Compound & Symmetry & Functional & Density ρ [g/cm3] & Signed distance to the hull of all other phases (positive above) [meV/atom] & Cohesive energy Ec [eV/atom] & DOS at EF [per eV per atom] \\
\hline
GaMo₃O₆ & No. 148 & r2SCAN & 6.32 & 60 & 5.57 & 0.13 \\